Simulation summary

formula & method & remark & result \\
\hline
hexagonal MoP (10$\bar{1}$1) on top of cubic TiN (100), coincidence cell 2 & r2SCAN+rVV10 & - & work per unit area to separate the interface into two free surfaces 2.55 J/m2; shortest distance across the interface 2.16 Å; contact potential difference 1.75 eV \\
orthorhombic Sr$_2$Nb$_2$O$_7$ (010) on top of orthorhombic FeSe$_2$ (101) & r2SCAN+rVV10 & - & work per unit area to separate the interface into two free surfaces 0.38 J/m2; shortest distance across the interface 3.05 Å; interfacial dipole energy 0.03 eV \\
cubic Pt (111) on top of rhombohedral ZnTiO$_3$ (10$\bar{1}$4) & r2SCAN+rVV10 & this method failed a lab check: work of separation & work per unit area to separate the interface into two free surfaces 1.28 J/m2 \\
P6/mmm YGa2(11-20) on P21/c Bi2O3(10-1) & r2SCAN+rVV10 & this method failed a lab check: work of separation & work per unit area to separate the interface into two free surfaces 1.31 J/m2 \\
cubic MgPd (110) on top of tetragonal ZrO$_2$ (100) & r2SCAN+rVV10 & this method failed a lab check: work of separation & work per unit area to separate the interface into two free surfaces 1.26 J/m2 \\
cubic ZnTe (100) on top of tetragonal CuInTe$_2$ (001), coincidence cell 2 & r2SCAN+rVV10 & - & work per unit area to separate the interface into two free surfaces 1.60 J/m2; shortest distance across the interface 2.57 Å; interfacial dipole energy 0.0660 eV \\
I4/mcm Mo5Si3(100) on Pnma NiSi(001) & r2SCAN+rVV10 & - & work per unit area to separate the interface into two free surfaces 4.11 J/m2; shortest distance across the interface 2.42 Å; contact potential difference -0.171 eV \\
cubic Rh (100) on top of cubic SrTiO$_3$ (100) & r2SCAN+rVV10 & this method failed a lab check: work of separation & work per unit area to separate the interface into two free surfaces 2.73 J/m2 \\
cubic Fe$_3$Si (111) on top of InSe (0001) (P$\bar{6}$m2) & r2SCAN+rVV10 & this method failed a lab check: work of separation & work per unit area to separate the interface into two free surfaces 1.75 J/m2 \\
P21/c La2Si2O7(100) on P63/m LaBr3(11-20) & r2SCAN+rVV10 & - & work per unit area to separate the interface into two free surfaces 0.330 J/m2; shortest distance across the interface 2.30 Å; interfacial dipole energy -1.25 eV \\
rhombohedral NaHF$_2$ (01$\bar{1}$2) on top of tetragonal SnO$_2$ (100) & r2SCAN+rVV10 & - & work per unit area to separate the interface into two free surfaces 1.17 J/m2; shortest distance across the interface 2.18 Å; interfacial dipole energy -2.99 eV \\
trigonal SrZn$_2$As$_2$ (0001) on top of tetragonal AgAlTe$_2$ (110) & r2SCAN+rVV10 & - & work per unit area to separate the interface into two free surfaces 0.43 J/m2; shortest distance across the interface 2.55 Å; interfacial dipole energy -0.43 eV \\
P63/mmc MoTe2(0001) on P-3m1 MgO2H2(0001) & r2SCAN+rVV10 & - & work per unit area to separate the interface into two free surfaces 0.265 J/m2; shortest distance across the interface 2.69 Å; interfacial dipole energy 0.203 eV \\
hexagonal Ti$_3$Al (0001) on top of rhombohedral Y$_2$C (0001) & r2SCAN+rVV10 & - & work per unit area to separate the interface into two free surfaces 2.95 J/m2; shortest distance across the interface 2.96 Å; contact potential difference 0.43 eV \\
rhombohedral Zr$_3$O (10$\bar{1}$1) on top of hexagonal Nb$_3$Te$_4$ (10$\bar{1}$0) & r2SCAN+rVV10 & - & work per unit area to separate the interface into two free surfaces 1.89 J/m2; shortest distance across the interface 2.14 Å; contact potential difference -1.73 eV \\
cubic LaMg$_3$ (100) on top of monoclinic Y$_2$MoO$_6$ (100) & r2SCAN+rVV10 & this method failed a lab check: work of separation & work per unit area to separate the interface into two free surfaces 2.26 J/m2 \\